Calculated properties

compound, space group, method, result
BaEuMgTe3, Cmcm, r²SCAN+rVV10, plasma frequency 0.25 eV; rms Fermi velocity 1.67 ×10⁵ m/s; lowest plasma frequency 0.20 eV; highest plasma frequency 0.32 eV; spin polarisation of current 98 %
CaAg3Al5, "Cmcm, orthorhombic", r²SCAN, plasma frequency 3.96 eV; rms Fermi velocity 6.82 ×10⁵ m/s; resistivity times mean free path 22.4 ×10⁻¹⁶ Ω m²; lowest plasma frequency 3.29 eV; highest plasma frequency 4.67 eV; resistivity times mean free path along best axis 17.4 ×10⁻¹⁶ Ω m²